DFT results

r2SCAN run on Pb(OH)₂ in Cm finished: calculated E_gap = 2.68 eV